Computed values

1. amorphous (Y2O3)0.852(HfO2)0.148: r²SCAN (remark: a learned potential made the glass) static relative permittivity 19.4
2. (103)-oriented tetragonal LaNi2Ge2 surface in I4/mmm, Ni termination above Ge: r²SCAN isotropic surface stress f (tensile positive) -0.5 N/m
3. interface of InxGa1−xAs (x = 0.875) with In0.25Al0.75As0.625Sb0.375 (substrate: In0.625Al0.375As(001)): HSE06 + spin-orbit coupling conduction band offset ΔEc (positive if lower in In0.875Ga0.125As) 1.12 eV, valence band offset ΔEv (positive if lower in In0.25Al0.75As0.625Sb0.375) 0.0111 eV, calculated energy gap of In0.875Ga0.125As 0.362 eV, calculated energy gap of In0.25Al0.75As0.625Sb0.375 1.49 eV
4. InSbS3 in Cmc21: HSE06+D3(BJ) volume per atom 22.5 Å^3/atom